hexagonal BaAlO(BO3) (P-6) was studied in derived from diffusion Monte Carlo on cohesion (with LDA's fixed nodes) and from the RPA on formation and cohesion (on r2SCAN's orbitals), where its shortfall of the RPA's cohesive energy equals 0.25 eV per atom.